DFT results

Q: What does HISS give for Al$_{3}$AsInP$_{3}$ [P3m1] (with the lattice vectors of InGa$_{3}$P$_{3}$As)?
A: The calculated lowest direct band-gap energy E$_{dir}$ is 2.850 eV.

Q: What does r²SCAN give for Pt2Cm2O7 [Fd-3m]?
A: The conduction-band effective mass is 1.20 m_e.

Q: What does r2SCAN with HSE06 band edges give for a S$_{i}$ center in HfLiRbS$_{3}$ [Cmcm]?
A: The (2+/+) thermodynamic transition level above the valence band edge is 0.05 eV, the (2+/+) thermodynamic transition level below the conduction band edge is 2.47 eV, the (-/2-) thermodynamic transition level above the valence band edge is 2.45 eV and the (-/2-) thermodynamic transition level below the conduction band edge is 0.06 eV.

Q: What does r²SCAN give for La$_{2}$NiO$_{5}$ [C2/c]?
A: The E$_{form}$ is -2.54 eV per atom.